crystal & space group & method & result \\
\hline
MgSiO3 & C2/m & DFT-LDA & unit-cell volume (20 atoms) 179.1 Å³ \\
orthorhombic BiGaS$_4$ & Cmmm, No. 65 & MACE-MPA-0 (machine-learned potential) & unit cell volume 282.0 Å³; number of formula units Z 2 \\
monoclinic MoW$_2$Si$_6$ & C2/m, No. 12 & GGA-PBE & conventional cell volume (Z = 2) 246.2 Å³; volume per atom 13.68 Å³ \\
rhombohedral Ta$_2$BaAs$_2$O$_{11}$ & R$\bar{3}$m, No. 166 & SevenNet-l3i5 (machine-learned potential) & cell volume (hexagonal axes) 779.9 Å³; number of formula units Z 3 \\
Na2SrO2 & P-3m1 & r²SCAN+rVV10 & conventional cell volume (5 atoms) 74.35 Å³; volume per atom 14.87 Å³ \\
monoclinic Al$_4$Ni$_3$ & C2/m, No. 12 & EAM (force field) & unit-cell volume (Z = 2) 194.6 Å³; volume per atom 13.90 Å³ \\
monoclinic Bi$_2$O$_6$S & C2/c, No. 15 & r²SCAN & unit cell volume 471.6 Å³; number of atoms in the cell 36 \\
rhombohedral Al$_2$InLaO$_6$ & R32, No. 155 & GGA-PBEsol & volume of the conventional unit cell (hexagonal axes, Z = 3) 315.3 Å³ \\
Ru2ZrGa & Fm-3m & r²SCAN & unit cell volume 245.8 Å³; number of formula units Z 4 \\
trigonal Al$_3$ScB$_2$N$_6$ & P3m1, No. 156 & SevenNet-l3i5 (machine-learned potential) & unit cell volume 117.0 Å³; number of formula units Z 1 \\
monoclinic Zr$_4$AsTe$_5$ & C2/m, No. 12 & r²SCAN & unit cell volume (20 atoms) 555.2 Å³; volume per atom 27.76 Å³ \\
tetragonal Ni$_2$La$_3$C$_2$ & I$\bar{4}$m2, No. 119 & r²SCAN & cell volume V (14 atoms) 300.6 Å³ \\
RbBO2 & R-3c & DFT-LDA & cell volume V (hexagonal axes, Z = 18) 1070 Å³ \\
tetragonal TiSnSr$_2$O$_6$ & I4/m, No. 87 & SevenNet-0 (machine-learned potential) & unit cell volume (Z = 2) 259.6 Å³; volume per atom 12.98 Å³ \\
tetragonal TiCoSb$_2$O$_6$ & I$\bar{4}$2d, No. 122 & r²SCAN+U & conventional cell volume 1242 Å³; number of atoms in the cell 80 \\
Ca3Sm2UP6 & C2/m & r²SCAN & volume of the unit cell (Z = 2) 579.6 Å³ \\
rhombohedral ZnPt$_2$Ca & R$\bar{3}$m, No. 166 & r²SCAN & unit cell volume (hexagonal axes, Z = 9) 645.5 Å³; volume per atom 17.93 Å³ \\
Sc2GeSi & Amm2 & MACE-MPA-0 (machine-learned potential) & volume of the unit cell (8 atoms) 149.1 Å³; volume per atom 18.63 Å³ \\
monoclinic Hg$_3$BeTeSe$_3$ & Cm, No. 8 & PET-OMat-S+D3(BJ) (machine-learned potential) & unit cell volume 434.5 Å³; number of formula units Z 2 \\
rhombohedral In$_2$Mg$_3$O$_6$ & R3m, No. 160 & PBEsol+D3(BJ) & unit cell volume (hexagonal axes) 413.2 Å³; number of atoms in the cell 33 \\
monoclinic SrSeO$_3$ & P2$_1$/m, No. 11 & r²SCAN & volume of the unit cell (Z = 2) 153.1 Å³; volume per atom 15.31 Å³ \\
monoclinic TaNb$_3$As$_2$Bi$_2$ & Cm, No. 8 & GGA-PBE & unit cell volume 326.2 Å³; number of formula units Z 2; volume per atom 20.39 Å³ \\
C14 SrMg2 & P63/mmc & MACE-MPA-0 (machine-learned potential) & unit cell volume 377.9 Å³; number of formula units Z 4 \\
chalcopyrite GaAgS$_2$ & I$\bar{4}$2d, No. 122 & r²SCAN & unit-cell volume 344.5 Å³; number of formula units Z 4; volume per atom 21.53 Å³ \\